DFT results

LaMg2Ni (Cmcm) by r2SCAN -> superconducting gap 0.15 meV, gap spread 75 %, London penetration depth 76 nm, coherence length 320 nm, Sommerfeld coefficient with phonon enhancement 9.8 mJ/(K² mol of formula units), states of both spins at Fermi level 0.68 per eV per atom